{"compound": "AlAuGeSe4", "space_group": "C2, no. 5", "method": "DFT-r2SCAN", "V/N [Å³ per atom]": 27.7}
{"compound": "monoclinic YNa3Cl6", "space_group": "P21/c, no. 14", "method": "DFT-r2SCAN", "remark": "without LO-TO splitting", "maximum zone-center phonon frequency (no LO-TO splitting) [cm-1]": 275}